Calculated properties

Within SevenNet-l3i5 (machine-learned potential), NaBa2RuO6 (Fm-3m) is found to have a unit cell volume of 582.2 Å³ and a number of atoms in the cell of 40.
Within HSE, Nb3Ag2 (Fmmm, orthorhombic) is found to have a unit-cell volume (Z = 4) of 353.1 Å³.
Within r²SCAN, Al2Si34C35O (Amm2) is found to have a volume of the conventional unit cell (144 atoms) of 1496 Å³.
Within PET-OMAD-S (machine-learned potential), Cd4S3Se (Cm) is found to have a unit cell volume (16 atoms) of 409.1 Å³.
K4Br3Cl (Im-3m, cubic) was studied in GGA-PBEsol, where its unit cell volume equals 470.7 Å³ and its number of formula units Z equals 2.
Within r²SCAN, W5Ag3 (Cmm2, orthorhombic) is found to have a conventional cell volume (16 atoms) of 261.4 Å³ and a volume per atom of 16.34 Å³.
TaNi (P4/nmm, tetragonal) was studied in EAM (force field), where its unit cell volume (4 atoms) equals 56.73 Å³.
Within SevenNet-0 (machine-learned potential), CoCuSn6 (R-3, rhombohedral) is found to have a conventional cell volume (hexagonal axes, 24 atoms) of 568.6 Å³ and a volume per atom of 23.69 Å³.
Within PET-OMAD-S (machine-learned potential), CaAg4Au (R3m, rhombohedral) is found to have a cell volume V (hexagonal axes, 18 atoms) of 344.7 Å³.
cubic caesium lead chloride (Pm-3m, cubic) was studied in PBE+D3(BJ), where its conventional cell volume (5 atoms) equals 181.1 Å³.
CaLaRu2Sn2 (P4mm, tetragonal) was studied in rev-vdW-DF2, where its volume of the conventional unit cell equals 149.2 Å³, its number of formula units Z equals 1 and its volume per atom equals 24.86 Å³.
Within PBE+U, LiV3Zn2O8 (C2/m) is found to have a unit cell volume of 301.3 Å³, a number of atoms in the cell of 28 and a volume per atom of 10.76 Å³.
Within rev-vdW-DF2, NaHF2 (P63/mmc) is found to have a cell volume of 114.5 Å³, a number of atoms in the cell of 8 and a volume per atom of 14.31 Å³.
Within BEEF-vdW, Al2TaC2 (C2/c) is found to have a volume of the conventional unit cell (20 atoms) of 237.0 Å³.
B2 ruthenium monosilicide was studied in GGA-PBE, where its unit-cell volume equals 25.48 Å³ and its number of atoms in the cell equals 2.
Co2Al5 (P63/mmc, hexagonal) was studied in GGA-PBE, where its volume of the conventional unit cell equals 386.9 Å³ and its number of formula units Z equals 4.